Calculated properties

compound	space group	system	theory	result
Ni3ZnB2	C2/m	-	r²SCAN+DMFT at 600 K with a fixed double counting	relative DMFT spectral weight of the magnetic ions at the poorer gap edge (taken as 0 for no gap or a gap set by a wide band) 0.00 %
LaNb8O14	Pbam	-	PBEsol+DMFT at 600 K	relative DMFT spectral weight of the magnetic ions at the poorer gap edge (taken as 0 for no gap or a gap set by a wide band) 0.00 %
RuTaO4	Cmmm	double counting: following, bands: pbesol, kelvin: 600	PBEsol+DMFT at 600 K	relative DMFT spectral weight of the magnetic ions at the poorer gap edge (taken as 0 for no gap or a gap set by a wide band) 0.00 %
Rh4TcO8	R-3m	double counting: following, bands: r2scan, kelvin: 600	r²SCAN+DMFT at 600 K	relative DMFT spectral weight of the magnetic ions at the poorer gap edge (taken as 0 for no gap or a gap set by a wide band) 20 %
Mn3Pt	P-4m2	double counting: fixed, kelvin: 600	PBEsol+DMFT at 600 K with a fixed double counting	relative DMFT spectral weight of the magnetic ions at the poorer gap edge (taken as 0 for no gap or a gap set by a wide band) 0.00 %; DMFT average long-lived local moment per Mn atom 3.60 μ_B
Co4Ga3Ge	Im-3m	j: 0.0, double counting: fixed, bands: pbesol, kelvin: 600	PBEsol+DMFT at 600 K with J = 0 eV and a fixed double counting	relative DMFT spectral weight of the magnetic ions at the poorer gap edge (taken as 0 for no gap or a gap set by a wide band) 0.00 %
Ti3Zn2Ga	P4/mmm	double counting: fixed, bands: pbesol, kelvin: 600	PBEsol+DMFT at 600 K with a fixed double counting	relative DMFT spectral weight of the magnetic ions at the poorer gap edge (taken as 0 for no gap or a gap set by a wide band) 0.00 %
Fe	I-43m	double counting: fixed, bands: r2scan, kelvin: 600	r²SCAN+DMFT at 600 K with a fixed double counting	relative DMFT spectral weight of the magnetic ions at the poorer gap edge (taken as 0 for no gap or a gap set by a wide band) 0.00 %; DMFT average long-lived local moment per Fe atom 1.29 μ_B